Calculated properties

Within r²SCAN + spin-orbit coupling, CdSb2 (I4122) (remark: The undoped crystal's own electrons and holes change the coefficient by 10 μV/K or more up to 10¹⁸ per cm³ at 300 K, up to 10¹⁹ at 600 K and up to 10²⁰ at 900 K, and the second set's often at heavier doping and lower temperature too. Those values, of which some even have their sign reversed, hang on the gap, and on giving electrons and holes the same relaxation time. r2SCAN usually makes a gap too narrow. HSE06 gives these bands a gap of 0.34 eV) is found to have a Seebeck coefficient along a at zero doping and T = 300 K of -44 μV K⁻¹, a Seebeck coefficient along a at zero doping and T = 600 K of -12 μV K⁻¹, a Seebeck coefficient along a at zero doping and T = 900 K of -30 μV K⁻¹, an intrinsic Seebeck coefficient along the c axis at room temperature of -105 μV K⁻¹, an intrinsic Seebeck coefficient along the c axis at 600 K of -128 μV K⁻¹ and an intrinsic Seebeck coefficient along the c axis at 900 K of -131 μV K⁻¹.

Within r²SCAN + spin-orbit coupling, intermetallic NaBaBi (#189) (remark: The undoped crystal's own electrons and holes change the coefficient by 10 μV/K or more up to 10¹⁸ per cm³ at 600 K and up to 10¹⁹ at 900 K, and the second set's often at heavier doping and lower temperature too. Those values, of which some even have their sign reversed, hang on the gap, and on giving electrons and holes the same relaxation time. r2SCAN usually makes a gap too narrow. HSE06 gives these bands a gap of 0.47 eV) is found to have a Seebeck coefficient along a at zero doping and T = 300 K of -765 μV K⁻¹, a Seebeck coefficient along a at zero doping and T = 600 K of -411 μV K⁻¹, a Seebeck coefficient along a at zero doping and T = 900 K of -294 μV K⁻¹, an intrinsic Seebeck coefficient along the c axis at room temperature of 183 μV K⁻¹, an intrinsic Seebeck coefficient along the c axis at 600 K of -50 μV K⁻¹ and an intrinsic Seebeck coefficient along the c axis at 900 K of -123 μV K⁻¹.

Within r²SCAN + spin-orbit coupling, Ba2YAg5S6 (C2/m) is found to have an intrinsic Seebeck coefficient along the direction of highest electrical conductivity at 900 K of -596 μV K⁻¹ and an intrinsic S at T = 900 K along the principal axis with the second-largest σ of -614 μV K⁻¹.

CaMgSi (calcium magnesium silicide) (#62) was studied in r²SCAN + spin-orbit coupling (remark: The undoped crystal's own electrons and holes change the coefficient by 10 μV/K or more up to 10¹⁸ per cm³ at 300 K, up to 10¹⁹ at 600 K and up to 10²⁰ at 900 K, and the second set's often at heavier doping and lower temperature too. Those values, of which some even have their sign reversed, hang on the gap, and on giving electrons and holes the same relaxation time. r2SCAN usually makes a gap too narrow. HSE06 gives these bands a gap of 0.29 eV), where its Seebeck coefficient along a at zero doping and T = 900 K equals 89 μV K⁻¹, its Seebeck coefficient along b at zero doping and T = 600 K equals -153 μV K⁻¹ and its Seebeck coefficient along b at zero doping and T = 900 K equals -102 μV K⁻¹.

CaP7 (P21/c) was studied in r²SCAN + spin-orbit coupling (remark: The undoped crystal's own electrons and holes change the coefficient by 10 μV/K or more up to 10¹⁸ per cm³ at 900 K, and the second set's often at heavier doping and lower temperature too. Those values hang on the gap, and on giving electrons and holes the same relaxation time. r2SCAN usually makes a gap too narrow. HSE06 gives these bands a gap of 1.62 eV), where its intrinsic Seebeck coefficient along the direction of highest electrical conductivity at 600 K equals -133 μV K⁻¹, its intrinsic Seebeck coefficient along the direction of highest electrical conductivity at 900 K equals -65 μV K⁻¹, its intrinsic S at T = 600 K along the principal axis with the second-largest σ equals -295 μV K⁻¹, its intrinsic S at T = 900 K along the principal axis with the second-largest σ equals -116 μV K⁻¹, its zero-doping Seebeck coefficient at 600 K in the third most conductive principal direction equals -335 μV K⁻¹ and its zero-doping Seebeck coefficient at 900 K in the third most conductive principal direction equals -284 μV K⁻¹.

Within r²SCAN + spin-orbit coupling, wurtzite boron phosphide is found to have a Seebeck coefficient along a at zero doping and T = 600 K of -3 μV K⁻¹, a Seebeck coefficient along a at zero doping and T = 900 K of -96 μV K⁻¹, an intrinsic Seebeck coefficient along the c axis at 600 K of -436 μV K⁻¹ and an intrinsic Seebeck coefficient along the c axis at 900 K of -274 μV K⁻¹.

Within r²SCAN + spin-orbit coupling, ZnIn2TeSe3 (#1) is found to have an intrinsic Seebeck coefficient along the direction of highest electrical conductivity at 600 K of -224 μV K⁻¹, an intrinsic Seebeck coefficient along the direction of highest electrical conductivity at 900 K of -198 μV K⁻¹, an intrinsic S at T = 600 K along the principal axis with the second-largest σ of -841 μV K⁻¹, an intrinsic S at T = 900 K along the principal axis with the second-largest σ of -572 μV K⁻¹, a zero-doping Seebeck coefficient at 600 K in the third most conductive principal direction of -786 μV K⁻¹ and a zero-doping Seebeck coefficient at 900 K in the third most conductive principal direction of -510 μV K⁻¹.

wurtzite-stannite Ag2HgSnSe4 was studied in r²SCAN + spin-orbit coupling (remark: The undoped crystal's own electrons and holes change the coefficient by 10 μV/K or more up to 10¹⁹ per cm³ at 300 K, up to 10²⁰ at 600 K and up to 10²⁰ at 900 K, and the second set's often at heavier doping and lower temperature too. Those values, of which some even have their sign reversed, hang on the gap, and on giving electrons and holes the same relaxation time. r2SCAN usually makes a gap too narrow. HSE06 gives these bands a gap of 0.41 eV), where its intrinsic thermopower at room temperature equals -47 μV K⁻¹, its intrinsic thermopower at 600 K equals -55 μV K⁻¹ and its intrinsic thermopower at 900 K equals -58 μV K⁻¹.

Y3Rh9Sn3Si2 (yttrium rhodium tin silicide) (#189) was studied in HSE06 + spin-orbit coupling, where its intrinsic thermopower at room temperature equals -5 μV K⁻¹, its intrinsic thermopower at 600 K equals -10 μV K⁻¹ and its intrinsic thermopower at 900 K equals -12 μV K⁻¹.

Within r²SCAN + spin-orbit coupling, Zr3Ni4Ge4 (Immm) (remark: The undoped crystal's own electrons and holes change the coefficient by 10 μV/K or more up to 10²⁰ per cm³ at 300 K, up to 10²¹ at 600 K and up to 10²¹ at 900 K, and the second set's often at heavier doping and lower temperature too. Those values hang on the overlap, and on giving electrons and holes the same relaxation time. HSE06 gives these bands no gap) is found to have an intrinsic thermopower at room temperature of 11 μV K⁻¹, an intrinsic thermopower at 600 K of 16 μV K⁻¹ and an intrinsic thermopower at 900 K of 12 μV K⁻¹.

Ag2Al2Te3Se (#5) was studied in r²SCAN + spin-orbit coupling, where its intrinsic thermopower at 900 K equals -609 μV K⁻¹.

Within r²SCAN + spin-orbit coupling, Nb2PdS5 (niobium palladium sulfide) (#12) (remark: The undoped crystal's own electrons and holes change the coefficient by 10 μV/K or more up to 10²¹ per cm³ at 300 K, up to 10²¹ at 600 K and up to 10²¹ at 900 K, and the second set's often at heavier doping and lower temperature too. Those values, of which some even have their sign reversed, hang on the overlap, and on giving electrons and holes the same relaxation time. r2SCAN can close a real gap. HSE06 gives these bands no gap) is found to have a zero-doping Seebeck coefficient at room temperature in the third most conductive principal direction of 16 μV K⁻¹, a zero-doping Seebeck coefficient at 600 K in the third most conductive principal direction of 21 μV K⁻¹ and a zero-doping Seebeck coefficient at 900 K in the third most conductive principal direction of 43 μV K⁻¹.